Calculated properties

MgAgInSe$_3$ (Cm, #8) by PET-OMat-S (machine-learned potential) -> unit cell volume 340.0 Å³, number of formula units Z 2
Ti$_3$C$_2$As (P6$_3$/mmc, #194) by r2SCAN -> unit cell volume 146.3 Å³, number of formula units Z 2
Ag$_6$Cr$_2$O$_8$BrCl (P4mm, #99) by LDA -> cell volume V 267.2 Å³, number of formula units Z 1
Ta$_2$NbN$_3$ (Pmc2$_1$, #26) by PET-OMat-S (machine-learned potential) -> unit-cell volume 139.7 Å³, number of formula units Z 2
SrCaSn$_2$O$_6$ (Pmc2$_1$, #26) by HSE06 -> cell volume 255.6 Å³, number of formula units Z 2
WSe$_2$ (P4$_2$/mnm, #136) by LDA -> unit-cell volume 126.1 Å³, number of formula units Z 2
ZnSnO$_3$ (R32, #155) by PBEsol -> volume of the conventional unit cell (hexagonal axes) 342.2 Å³, number of atoms in the cell 30
Cu2Sc4AsPSe4 (C222) by PBEsol -> cell volume V 585.8 Å³, number of formula units Z 2
RhNbO4 (Cmm2) by vdW-DF-cx -> volume of the unit cell 133.2 Å³, number of atoms in the cell 12
Ni3Ti-type TiPd$_3$ by PBE+D3 -> cell volume 232.5 Å³, number of atoms in the cell 16
Cu3Au-type MnNi$_3$ by MEAM (force field) -> volume of the conventional unit cell 45.16 Å³, number of formula units Z 1
CdZn$_4$S$_5$ (R3m, #160) by PET-OMAD-S (machine-learned potential) -> unit cell volume (hexagonal axes, 30 atoms) 607.6 Å³, volume per atom 20.25 Å³
Ti$_2$Nb$_7$Ga (P4/mmm, #123) by PBE -> conventional cell volume 175.9 Å³, number of formula units Z 1, volume per atom 17.59 Å³
C$_{10}$H$_5$ClS$_3$ (P$\bar{1}$, #2) by r2SCAN+D3(BJ) -> cell volume 501.4 Å³, number of atoms in the cell 38
3R-MoS$_2$ (R3m, #160) by rev-vdW-DF2 -> unit cell volume (hexagonal axes, Z = 3) 162.4 Å³
Pt$_8$AgAu (P2/m, #10) by HSE06 -> volume of the conventional unit cell 155.2 Å³, number of atoms in the cell 10
Ir4Cu3Al (I4/mmm) by r2SCAN -> unit cell volume (16 atoms) 208.6 Å³
Zr$_3$Pt$_5$ (P4/mmm, #123) by r2SCAN -> unit cell volume 142.3 Å³, number of formula units Z 1
ScRhNiZn (F$\bar{4}$3m, #216) by r2SCAN -> unit cell volume (16 atoms) 225.8 Å³, volume per atom 14.11 Å³
Ca3Mg2Pt3 (P63/mcm) by r2SCAN -> volume of the unit cell (Z = 2) 347.8 Å³
A15 Mo by PET-OMAD-S (machine-learned potential) -> cell volume V (8 atoms) 124.4 Å³
marcasite-type NaO$_2$ by r2SCANh -> conventional cell volume 78.78 Å³, number of atoms in the cell 6
CaAuZn$_3$ (Cmcm, #63) by PBEsol -> unit cell volume (Z = 4) 374.9 Å³, volume per atom 18.75 Å³
Ba$_2$TiPbO$_6$ (Fm$\bar{3}$m, #225) by SevenNet-0 (machine-learned potential) -> unit cell volume (Z = 4) 587.2 Å³
WO$_3$ (P4$_1$2$_1$2, #92) by r2SCAN+U -> unit cell volume (32 atoms) 541.4 Å³
W$_2$CoPt (I4/mmm, #139) by r2SCAN+rVV10 -> volume of the unit cell 112.0 Å³, number of atoms in the cell 8
C$_{14}$H$_4$S$_{12}$ (P$\bar{1}$, #2) by rVV10 -> unit-cell volume 454.9 Å³, number of atoms in the cell 30
Ga$_3$Al$_2$N$_4$Sb (Cm, #8) by PBEsol -> unit cell volume (20 atoms) 265.7 Å³
BaPbSO$_6$ (P312, #149) by HSE06 -> unit cell volume (9 atoms) 130.4 Å³, volume per atom 14.49 Å³
W$_2$PdB$_2$ (Immm, #71) by PBE -> volume of the conventional unit cell (10 atoms) 114.7 Å³, volume per atom 11.47 Å³
CsCP (R3m, #160) by LDA -> volume of the unit cell (hexagonal axes, 9 atoms) 323.5 Å³
Sc5Sb4Te (Immm) by r2SCAN+rVV10 -> unit cell volume (Z = 2) 502.8 Å³